First-principles data

crystal, symmetry, functional, result
La4STe3, "R-3m, no. 166", r2SCAN+rVV10, unit cell volume (hexagonal axes) 755.3 Å³; number of formula units Z 3; volume per atom 31.47 Å³
Br4GaOTa, "C2, no. 5", r2SCAN+rVV10, conventional cell volume (14 atoms) 361.2 Å³
ordered LiMg0.5Zn0.5H3, "R3, no. 146", r2SCAN+D3(BJ), "unit cell volume (hexagonal axes, 30 atoms) 258.1 Å³"
LiRhSiTi, "F-43m, no. 216", GGA-PBEsol, cell volume 205.9 Å³; number of formula units Z 4